CoRuSnZn (No. 216) by r²SCAN => DOS(E_F) 0.27 per eV per atom
Au2Cs6ORb2 (No. 12) by r²SCAN => DOS(E_F) 0.51 per eV per atom